First-principles data

Formula, Symmetry, expt., Method, Remark, Result
LiLa4AuO8, Cmmm, -, r2SCAN, -, phonon contribution to the entropy (T = 50 K) 25 J/(mol K); phonon contribution to the entropy (T = 100 K) 92 J/(mol K); phonon contribution to the entropy (T = 200 K) 227 J/(mol K); phonon contribution to the entropy (T = 298 K) 335 J/(mol K); phonon contribution to the entropy (T = 600 K) 556 J/(mol K); phonon contribution to the entropy (T = 1000 K) 729 J/(mol K)
amorphous Si35Al28B20Mg17 oxide, -, -, r²SCAN+rVV10, a learned potential made the glass, vibrational entropy (300 K) 1.68 k_B per atom; ZPVE 102 meV per atom
ScNiPdGa, F-43m, -, r2SCAN, -, E above hull 49 meV per atom; atomization energy per atom 4.59 eV atom⁻¹; N(E_F) 0.52 per eV per atom; γ_bare 4.92 mJ/(mol K²); density 7.88 g/cm³
Ti3VN4, Cmmm, -, r2SCAN, -, E above hull 10 meV per atom; atomization energy per atom 6.52 eV atom⁻¹; N(E_F) 0.32 per eV per atom; γ_bare 6.08 mJ/(mol K²); density 5.54 g/cm³
Ta7Fe6B8, P6/m, -, r2SCAN, -, E above hull 44 meV per atom; atomization energy per atom 6.93 eV atom⁻¹; N(E_F) 0.25 per eV per atom; γ_bare 12.2 mJ/(mol K²); density 12.43 g/cm³; formation enthalpy with spin-orbit coupling -0.589 eV atom⁻¹
Ba2Ta2TeO10, Pbca, -, r2SCAN, -, phonon contribution to the entropy (T = 50 K) 34 J/(mol K); phonon contribution to the entropy (T = 100 K) 102 J/(mol K); phonon contribution to the entropy (T = 200 K) 226 J/(mol K); phonon contribution to the entropy (T = 298 K) 330 J/(mol K); phonon contribution to the entropy (T = 600 K) 554 J/(mol K); phonon contribution to the entropy (T = 1000 K) 735 J/(mol K)
Co4Ni3Al, P2/m, -, PBEsol+DMFT, -, Sommerfeld constant 103.92 mJ/(mol K²)
Zr8Si, I4/mmm, -, r2SCAN, -, E above hull 140 meV per atom; atomization energy per atom 5.71 eV atom⁻¹; N(E_F) 0.88 per eV per atom; γ_bare 18.63 mJ/(mol K²); density 6.43 g/cm³
Zn3Ti2O7, Cmc21, -, r2SCAN, -, heat capacity at 50 K and constant volume 37 J/(mol K); heat capacity at 100 K and constant volume 97 J/(mol K); heat capacity at 200 K and constant volume 187 J/(mol K); heat capacity at 298 K and constant volume 234 J/(mol K); heat capacity at 600 K and constant volume 280 J/(mol K); heat capacity at 1000 K and constant volume 292 J/(mol K)
glassy GeSbTeSe (atomic ratio Ge:Sb:Te:Se = 23:23:25:29), -, -, r²SCAN+rVV10, a learned potential made the glass, vibrational entropy (300 K) 5.42 k_B per atom; ZPVE 21.9 meV per atom
monoclinic thorium dicarbide (ThC2), -, "heat capacity = 56.7 J/(mol K) (α, monoclinic)", r2SCAN, -, heat capacity at 50 K and constant volume 14.7 J/(mol K); heat capacity at 100 K and constant volume 27.3 J/(mol K); heat capacity at 200 K and constant volume 46.2 J/(mol K); heat capacity at 298 K and constant volume 55.8 J/(mol K); heat capacity at 600 K and constant volume 66.6 J/(mol K); heat capacity at 1000 K and constant volume 71.1 J/(mol K)
BiSc4TeSe2, P2/m, -, r2SCAN, -, E above hull 56 meV per atom; atomization energy per atom 4.64 eV atom⁻¹; N(E_F) 0.52 per eV per atom; γ_bare 9.76 mJ/(mol K²); density 6.05 g/cm³; formation enthalpy with spin-orbit coupling -1.412 eV atom⁻¹